Crystal & Symmetry & System & Method & Phonon frequency at 50% of cumulative κ$_{lat}$ (grain size 100 nm) [cm⁻¹] & Phonon frequency at 90% of cumulative κ$_{lat}$ (grain size 100 nm) [cm⁻¹] \\
\hline
Nb2FeNiSn2 & I-42d & at 300 K & DFT (r2SCAN) & 103 & 188 \\
BiNiO(AsO$_4$) & P$\bar{1}$, no. 2 & 600 K & r2SCAN+U & 50 & 197 \\
NaNbSeS & P6$_3$mc, no. 186 & 300 K & DFT (r2SCAN) & 104 & 167 \\
CuInSiSe$_4$ & I$\bar{4}$, no. 82 & 300 K & r2SCAN+rVV10 & 40 & 69 \\
Cs$_2$SnGe$_3$O$_9$ & P6$_3$/m, no. 176 & 300 K & DFT (r2SCAN) & 50 & 223 \\
orthorhombic TbCoO$_3$ & - & 600 K & r2SCAN+U & 79 & 308 \\
Ca2NiMnO6 & P312 & at 300 K & r2SCAN+U & 119 & 288 \\
MnFeSi2O6 & C2/c & at 600 K & r2SCAN+U & 93 & 658 \\